At the r²SCAN+D3(BJ) level, Sc3CF3 (space group R-3) shows a density of states within about 0.4 eV of the Fermi level of 0.392 states/eV per atom.